{"formula": "LaSi₁₀", "sg": "No. 194", "xc": "r2SCAN", "cell volume per atom [Å³ per atom]": 17.2}
{"formula": "CoW₂", "sg": "No. 140", "xc": "PBEsol", "cell volume per atom [Å³ per atom]": 13.8}